formula  space group  functional  Mn spin moment [μB]  experimental value
Heusler Cu2MnIn  -  vdW-DF3-opt2  3.55  -
hexagonal Mn3Ge  -  HSEsol  4.20  ordered moment = 2.4 μB (D0_19, for Mn, 77 K, composition Mn3.4Ge)
tetragonal MnGeAs2  I-42d  BEEF-vdW  3.92  -
FeB-type MnB  Pnma  vdW-DF-cx  1.77  -
Nowotny chimney-ladder Mn15Si26  -  PBE  0.10  -